At the r2SCAN meta-GGA level, MnNiIr2 (P-6m2) shows a net moment of 0.00 μB/formula unit.
At the r2SCAN meta-GGA level, seifertite (SiO2) (Pbcn) shows a total spin moment per formula unit of 0.00 μB.
According to r2SCAN meta-GGA, RbLiCl2 (P3121) has a net moment of 0.00 μB/formula unit.
According to r2SCAN meta-GGA, Ra2FeMoO6 (P6_3mc) (remark: the magnetic order is undecided) has a total spin moment per formula unit of 4.0 μB.
At the r2SCAN meta-GGA level, Co2GaGe (P4/mmm) shows a net magnetic moment of 1.4 μB per formula unit.
At the r2SCAN meta-GGA level, Ni4SiP (Pmc21) shows a total magnetic moment of 0.00 μB/formula unit.
According to r2SCAN meta-GGA, Li2Nb3O3 (Amm2) has a magnetic moment per formula unit of 0.00 μB.
According to r2SCAN meta-GGA, Mo2NiRu (I4/mmm) has a net magnetic moment per f.u. of 0.00 Bohr magnetons.
At the r2SCAN meta-GGA level, C15 ScAl2 (Fd-3m) shows a M_tot of 0.00 μB per formula unit.
According to r2SCAN meta-GGA, AgGaTe2 (I-42d) has a magnetic moment of 0.00 μB per formula unit.
According to r2SCAN+U, BaCu3O4 (Pm-3n) has a magnetic moment of 0.00 μB/formula unit.
According to r2SCAN meta-GGA, K2Ga2As2O7 (R-3m) has a magnetic moment of 0.00 μB per formula unit.